Simulation summary

Q: What does r2SCAN meta-GGA give for orthorhombic Fe5ZrGe (space group Pmma)?
A: The E_form is -0.21 eV per atom.

Task: estimate the r2SCAN meta-GGA result for orthorhombic In4PdNiSr2 (space group Amm2).
Answer: E_form -0.56 eV per atom